r2SCAN meta-GGA predicts that Sr10MgRu4O20 [I4/m] (remark: With all its spins parallel, the crystal lies 35 meV per spin above this order in r2SCAN, which is far less than in the model. So its spins don't follow the model, and none of these values can be relied on) has a Néel point of 177 K, a magnetic ordering temperature in the mean-field approximation of 361 K and a paramagnetic Curie–Weiss temperature of -199 K.
r2SCAN+rVV10 gives the (1 0 0) face of Li2SrGeTe4 [No. 121] a surface formation energy of 0.4 J m-2.
r2SCAN+rVV10 predicts that Na2Zr6C5 [No. 164] (remark: the magnetic order is undecided) has a highest magnetic moment on any atom of 0.21 Bohr magnetons, a net magnetization of 0.08 T and a magnitude of the spin polarization at the Fermi level of 0.00 %.
r2SCAN meta-GGA predicts that Ba2LaCu3O7 [Pmmm] has a net spin moment of 0.0 μB per atom.
r2SCAN+U gives Sr2YNpO6 [No. 14] a mean atomic volume of 15 Å³ per atom.
r2SCAN+rVV10 predicts that TlBr (110)/cubic CdS (110) has an interfacial work of separation of 0.598 J m-2, a shortest nearest-neighbour distance across the interface of 2.79 angstrom and an interface dipole of -0.975 eV.
phonons at Γ and the response to a field (r2SCAN) gives AgGaGeS4 [P1] a static permittivity entered in the AMSET transport calculation of 9.1 and a polar phonon effective energy ħω_eff of 18 meV.
r2SCAN+rVV10 with HSE06 band edges gives Cu on Ag's site in AgCu2NbSe4 [P-42m] (in the growth that favours it most) a formation energy in the 0 charge state with the Fermi level at the valence band maximum of 0.12 eV.
r2SCAN meta-GGA predicts that Sc4La3BiO12 [No. 1] (+1% biaxial strain in the (001) plane) has a distance from O to its farthest first-shell neighbor of 2.470 angstrom and a perpendicular strain ε⊥ along the (001) normal of -0.681 %.
r2SCAN meta-GGA predicts that Mg2Rh5SiP2 [No. 127] has a plasma frequency ωp of 4.50 eV, a r.m.s. Fermi speed of 6.03 ×10⁵ m/s, a bulk resistivity × electron mean free path of 16.5 ×10⁻¹⁶ Ω m², a minimum plasma frequency of 2.93 eV, a largest intraband plasma frequency of 6.59 eV and a resistivity × MFP along the best axis of 7.90 ×10⁻¹⁶ Ω m².
r2SCAN+U predicts that MnW3(PO4)6 [No. 146] (remark: has imaginary modes; without LO-TO splitting) has a highest-frequency Γ mode without LO–TO splitting of 1271 cm^-1.
r2SCAN meta-GGA gives V2CoB2 [P4/mbm] a calculated bandgap energy of 0.0 eV.
r2SCAN+rVV10 gives KCuCm2Se4 [Cmcm] a mean atoms-in-molecules (AIM) basin volume for K of 20.7 Å^3, a mean atoms-in-molecules (AIM) basin volume for Cu of 14.7 Å^3, an average QTAIM atomic volume of Cm of 20.3 Å^3 and a mean atoms-in-molecules (AIM) basin volume for Se of 33.5 Å^3.
r2SCAN meta-GGA predicts that TiSi2O6 [No. 61] has a mean Bader charge on titanium atoms of 2.41 e, a mean Bader charge on silicon atoms of 3.35 e and a mean Bader charge on oxygen atoms of -1.52 e.
r2SCAN+U gives 3R-CuRhO2 a mass per unit volume of 7.02 g/cm³ and an energy above the lowest-energy combination of other phases of -50 meV per atom.
r2SCAN+rVV10 gives Sr4OBr6 [P63mc] a K0 of 36 GPa.
r2SCAN+U predicts that CaMgCo2F8 [No. 65] (remark: has imaginary modes; without LO-TO splitting) has a highest-frequency Γ mode without LO–TO splitting of 505 cm^-1.
r2SCAN meta-GGA gives La6Ir3O [No. 36] an elastic modulus c44 of 12.8 GPa, an elastic modulus c55 of 11.1 GPa and an elastic modulus c66 of 3.1 GPa.
r2SCAN+rVV10 gives an amorphous solid of 100.0% C by atoms, at 2.3 g/cm³ (remark: a learned potential made the glass) a harmonic phonon specific heat at 100 K of 0.128 J/g·K, a harmonic phonon specific heat at 150 K of 0.273 J/g·K, a harmonic phonon specific heat at 200 K of 0.438 J/g·K, a harmonic phonon specific heat at 250 K of 0.605 J/g·K, a harmonic phonon specific heat at room temperature of 0.765 J/g·K and a harmonic phonon specific heat at 400 K of 1.05 J/g·K.
r2SCAN+rVV10 gives AgMo6Se6 [No. 12] an interband part of Im ε(ω) at a photon energy of 3 eV of 14 and an interband part of Im ε(ω) at a photon energy of 5 eV of 13.
GGA-PBEsol gives Ta2MoN3 [No. 26] a K0 of 321 GPa.
PBEsol+DMFT gives Nb4W5 [No. 139] a largest screened d-shell local moment in the paramagnetic phase of 0.000 Bohr magnetons, a largest instantaneous d-shell moment m_inst of 1.713 Bohr magnetons and a quasiparticle mass enhancement of 1.042.
r2SCAN meta-GGA predicts that La2Pt8Si [No. 38] has a formation energy from the elements of -1.0 eV atom⁻¹.
r2SCAN meta-GGA gives TiTaNb2C4 [R-3m] a calculated bandgap energy of 0.0 eV.